Formula  Method  Remark  Index of refraction (n) for 1550 nm light
amorphous Ge$_{0.27}$Si$_{0.31}$Se$_{0.2}$S$_{0.22}$  r2SCAN with HSE06's shift  a learned potential made the glass  2.932
amorphous Sb19Ge14Te67  r2SCAN with HSE06's shift  a learned potential made the glass  4.829
amorphous In$_{0.05}$Te$_{0.4}$Se$_{0.55}$  r2SCAN with HSE06's shift  a learned potential made the glass  3.831
amorphous Ge$_{0.4}$Sb$_{0.08}$Te$_{0.52}$  r2SCAN with HSE06's shift  a learned potential made the glass  4.879
amorphous As$_{0.14}$Sb$_{0.36}$Se$_{0.5}$  r2SCAN with HSE06's shift  a learned potential made the glass  3.424
amorphous Ge$_{0.18}$As$_{0.32}$Se$_{0.31}$S$_{0.19}$  r2SCAN with HSE06's shift  a learned potential made the glass  2.727
amorphous Ge$_{0.47}$Te$_{0.25}$Se$_{0.28}$  r2SCAN with HSE06's shift  a learned potential made the glass  4.222
amorphous Ge$_{0.28}$Sb$_{0.36}$Te$_{0.17}$S$_{0.19}$  r2SCAN with HSE06's shift  a learned potential made the glass  4.830
amorphous As23Ge5Se72  r2SCAN with HSE06's shift  a learned potential made the glass  2.698
amorphous Ga$_{0.19}$S$_{0.81}$  r2SCAN with HSE06's shift  a learned potential made the glass  2.169
amorphous Ge$_{0.25}$Te$_{0.45}$Se$_{0.3}$  r2SCAN with HSE06's shift  a learned potential made the glass  3.401
amorphous Ge$_{0.08}$Te$_{0.27}$Se$_{0.65}$  r2SCAN with HSE06's shift  a learned potential made the glass  3.136
amorphous Ge$_{0.08}$Si$_{0.14}$Te$_{0.42}$Se$_{0.36}$  r2SCAN with HSE06's shift  a learned potential made the glass  2.980
amorphous Ge$_{0.17}$As$_{0.28}$Se$_{0.55}$  r2SCAN with HSE06's shift  a learned potential made the glass  2.799
amorphous Ge$_{0.28}$Te$_{0.66}$Se$_{0.06}$  r2SCAN with HSE06's shift  a learned potential made the glass  4.519
amorphous Ge$_{0.14}$As$_{0.2}$Se$_{0.66}$  r2SCAN with HSE06's shift  a learned potential made the glass  2.613
amorphous Sb25Ga11Te64  r2SCAN with HSE06's shift  a learned potential made the glass  4.516
amorphous Ge$_{0.21}$P$_{0.09}$Se$_{0.7}$  r2SCAN with HSE06's shift  a learned potential made the glass  2.460